DFT results

- Mn2FeCoAl8 (space group I4/mmm): GGA-PBEsol unit cell volume 306.2 Å³, number of atoms in the cell 24
- Cd1 Cu1 (space group Fd-3m): PET-OMat-S (machine-learned potential) unit cell volume (16 atoms) 263.5 Å³
- TaTi4Nb4 (space group Fmm2): r²SCAN unit cell volume 632.8 Å³, number of formula units Z 4
- K2 Se4 Si1 Zn1 (space group I-4): GGA-PBE unit cell volume (Z = 2) 466.6 Å³
- O4 Sn1 V1 (space group Cmmm): GGA-PBEsol unit cell volume (12 atoms) 131.5 Å³, volume per atom 10.96 Å³
- Li2 Nb1 O6 Sb1 (space group R-3): LDA unit cell volume (hexagonal axes) 305.0 Å³, number of formula units Z 3
- Al3GaPNAs2 (space group Amm2): r²SCAN unit cell volume 302.3 Å³, number of formula units Z 2, volume per atom 18.89 Å³
- wurtzite InN (space group P63mc): SevenNet-0 (machine-learned potential) unit cell volume 64.32 Å³, number of formula units Z 2
- Br1 P1 Zn2 (space group P2): GGA-PBEsol unit cell volume (Z = 3) 249.2 Å³
- Ag1 Te2 Y1 (space group Pmm2): SevenNet-l3i5 (machine-learned potential) unit cell volume (4 atoms) 115.9 Å³
- Hf1 S2 (space group Pbca): PET-MAD-S 1.6 (machine-learned potential) unit cell volume 469.1 Å³, number of atoms in the cell 24, volume per atom 19.55 Å³
- C6H9BrN2Se2 (space group C2/c): HSE06+D3 unit cell volume (160 atoms) 1969 Å³, volume per atom 12.31 Å³
- RuAl5 (space group P2/m): WC unit cell volume (Z = 1) 90.53 Å³, volume per atom 15.09 Å³
- C1 Hf1 In1 Mg1 (space group P-6m2): SevenNet-l3i5 (machine-learned potential) unit cell volume 145.7 Å³, number of atoms in the cell 8, volume per atom 18.21 Å³
- Br1 N1 Sr2 (space group P-3m1): r2SCAN+rVV10 unit cell volume (Z = 1) 96.08 Å³
- N3 Ta2 W1 (space group P-6m2): r²SCAN unit cell volume 63.43 Å³, number of atoms in the cell 6, volume per atom 10.57 Å³